DFT results

formula  space group  case  functional  result
P6/mmm Li3N(10-10) on I-42d CuAlS2(110)  -  -  r2SCAN+rVV10  interface separation energy 1.25 J/m2; shortest distance across the interface 1.80 Å; dipole-induced potential shift at the interface -1.51 eV
Hf2TiPt4Sb4  I-42m  holes  HSE06 + SOC  Seebeck coefficient at 300 K and a carrier concentration of 1e+18 cm⁻³ 555 μV/K; Seebeck coefficient at 300 K and a carrier concentration of 1e+19 cm⁻³ 358 μV/K; Seebeck coefficient at 300 K and a carrier concentration of 1e+20 cm⁻³ 171 μV/K; Seebeck coefficient at 300 K and a carrier concentration of 1e+21 cm⁻³ 50 μV/K
Sr3Al2Ge2  C2/m  -  r2SCAN  PDOS(E_F) of strontium 4d orbitals per eV per atom of Sr 0.32; PDOS(E_F) of aluminum 3p orbitals per eV per atom of Al 0.36; PDOS(E_F) of germanium 4s orbitals per eV per atom of Ge 0.019; PDOS(E_F) of germanium 4p orbitals per eV per atom of Ge 0.34
La4Al3Sn  Pmm2  -  r2SCAN  elastic modulus c11 102 GPa; elastic modulus c12 32.2 GPa; elastic modulus c13 24.8 GPa; elastic modulus c22 77.5 GPa; elastic modulus c23 34.9 GPa; elastic modulus c33 90.6 GPa